Computed values

In the lab, unstrained SiC (phase not stated) shows a static permittivity of 9.72 (single crystal, infrared Lorentz oscillator parameter).
Task: estimate the GGA-PBEsol result for 27R-silicon carbide (R3m) (ε_biax = +0.8% in the (0001) plane).
Answer: low-frequency dielectric constant 10.7

Task: estimate the r2SCAN+U result for Ti3V10O16 (R-3m).
Answer: net magnetization μ₀M with unconstrained spin directions 0.00 T and net magnetization per magnetic atom after relaxation of the spin directions 0.00 Bohr magnetons